{"compound": "trigonal TiWC", "space_group": "No. 156", "method": "GGA-PBE", "volume of the conventional unit cell [Å³]": 37.91, "number of atoms in the cell": 3, "volume per atom [Å³]": 12.64}
{"compound": "Pt3PdGeSi3", "space_group": "Pm", "method": "GGA-PBEsol", "volume of the conventional unit cell (8 atoms) [Å³]": 121.5}
{"compound": "monoclinic GaAlAs2", "space_group": "No. 8", "method": "GGA-PBEsol", "volume of the conventional unit cell (24 atoms) [Å³]": 547.5}
{"compound": "tetragonal CaGaN", "space_group": "No. 129", "method": "PET-OMAD-S (machine-learned potential)", "volume of the conventional unit cell (Z = 2) [Å³]": 93.11, "volume per atom [Å³]": 15.52}
{"compound": "tetragonal Ir2Al3", "space_group": "No. 139", "method": "vdW-DF-cx", "volume of the conventional unit cell (10 atoms) [Å³]": 139.5}
{"compound": "hexagonal AgCu6In", "space_group": "No. 187", "method": "PET-OMAD-S (machine-learned potential)", "volume of the conventional unit cell [Å³]": 105.5, "number of atoms in the cell": 8}
{"compound": "cubic LiNbRhTl", "space_group": "No. 216", "method": "sX-LDA", "volume of the conventional unit cell (Z = 4) [Å³]": 248.5}
{"compound": "HfZr3Cr2Mn6", "space_group": "R3m", "method": "SevenNet-0 (machine-learned potential)", "volume of the conventional unit cell (hexagonal axes) [Å³]": 524.4, "number of atoms in the cell": 36}